Simulation summary

orthorhombic Ti$_2$Mn$_3$PdCd$_2$ [Fmmm, no. 69] by PET-OMat-S (machine-learned potential) -> unit cell volume (Z = 4) 503.6 Å³, volume per atom 15.74 Å³
trigonal SrZn$_2$As$_2$ [P$\bar{3}$m1, no. 164] by PET-OMAD-S (machine-learned potential) -> unit cell volume 109.1 Å³, number of formula units Z 1
CoPtNi4Cu2 [P3m1] by EAM (force field) -> unit cell volume 185.6 Å³, number of atoms in the cell 16
B2 YRh [Pm-3m] by PET-MAD-S 1.6 (machine-learned potential) -> unit cell volume (Z = 1) 39.84 Å³
orthorhombic Hg$_3$Te$_2$Se [Imm2, no. 44] by r²SCAN+rVV10 -> unit cell volume (12 atoms) 392.9 Å³
orthorhombic BaB$_2$C$_6$ [Fmm2, no. 42] by r²SCAN -> unit cell volume (Z = 4) 483.8 Å³
trigonal Cu$_2$ZnSiO$_4$ [P$\bar{3}$m1, no. 164] by rigid-ion Morse (force field) -> unit cell volume 86.61 Å³, number of formula units Z 1
orthorhombic cobalt monosilicide [Immm, no. 71] by GFN1-xTB (tight binding) -> unit cell volume 100.3 Å³, number of atoms in the cell 8
Bi1 Br2 Ca4 P1 [P2/m] by r²SCAN+SOC -> unit cell volume (8 atoms) 240.3 Å³
B2 CoGa by AM05 -> unit cell volume 22.83 Å³, number of formula units Z 1
tetragonal Al$_7$As$_6$Sb [I$\bar{4}$m2, no. 119] by GGA-PBEsol -> unit cell volume 665.8 Å³, number of atoms in the cell 28
tetragonal Co$_3$AgAu$_3$ [I4mm, no. 107] by EAM (force field) -> unit cell volume (14 atoms) 201.4 Å³
monoclinic MgNbN$_2$ [C2/m, no. 12] by r²SCAN -> unit cell volume 250.3 Å³, number of atoms in the cell 24, volume per atom 10.43 Å³
trigonal Hf$_3$TiC$_2$Ge$_2$ [P3m1, no. 156] by HSE -> unit cell volume 121.5 Å³, number of atoms in the cell 8
BaCaCuAg [Amm2] by r²SCAN -> unit cell volume 239.5 Å³, number of atoms in the cell 8
monoclinic Ba$_{10}$As$_2$Se$_7$ [P2$_1$/c, no. 14] by r²SCAN -> unit cell volume (76 atoms) 2880 Å³
monoclinic IrPdP$_6$ [C2/m, no. 12] by r²SCAN -> unit cell volume (Z = 4) 531.8 Å³, volume per atom 16.62 Å³
orthorhombic Ca$_2$TiO$_4$ [Pbam, no. 55] by GGA-PBEsol -> unit cell volume 166.6 Å³, number of atoms in the cell 14
monoclinic Ba$_{10}$Tb$_6$O$_{15}$I$_8$ [P2/m, no. 10] by r²SCAN+rVV10 -> unit cell volume 1086 Å³, number of formula units Z 1, volume per atom 27.85 Å³
Y4Ru2Au [R-3m] by r²SCAN -> unit cell volume (hexagonal axes, Z = 3) 482.6 Å³, volume per atom 22.98 Å³
triclinic Al$_6$ON$_3$ [P1, no. 1] by r²SCAN -> unit cell volume (Z = 1) 122.6 Å³
fluorite-type PtAl2 [Fm-3m] by r²SCAN+rVV10 -> unit cell volume (12 atoms) 204.6 Å³, volume per atom 17.05 Å³
monoclinic BiCu$_4$O$_3$ [P2$_1$/c, no. 14] by r²SCAN+rVV10 -> unit cell volume 842.9 Å³, number of formula units Z 8
tetragonal SrCaCu$_2$N$_2$ [P$\bar{4}$m2, no. 115] by r²SCAN -> unit cell volume 97.14 Å³, number of formula units Z 1
tetragonal Ti$_5$Mn$_4$Co [P4/mmm, no. 123] by r²SCAN -> unit cell volume 134.4 Å³, number of atoms in the cell 10
ScCuSnS3 [P21/m] by HSE -> unit cell volume (Z = 2) 240.4 Å³
cubic Nb$_3$Mo$_5$ [Im$\bar{3}$m, no. 229] by LDA -> unit cell volume 250.5 Å³, number of formula units Z 2, volume per atom 15.66 Å³
NaCl-type indium monoarsenide by SevenNet-0 (machine-learned potential) -> unit cell volume 190.5 Å³, number of formula units Z 4
rock-salt ScSb [Fm-3m] by r²SCAN+rVV10 -> unit cell volume (8 atoms) 201.2 Å³, volume per atom 25.15 Å³
triclinic SrLa$_4$Co$_2$ [P$\bar{1}$, no. 2] by r²SCAN -> unit cell volume 240.7 Å³, number of formula units Z 1
InBN2 [P3m1] by LDA -> unit cell volume (4 atoms) 40.92 Å³
trigonal Pt$_2$AgS$_3$ [P$\bar{3}$m1, no. 164] by r²SCAN -> unit cell volume (Z = 2) 224.8 Å³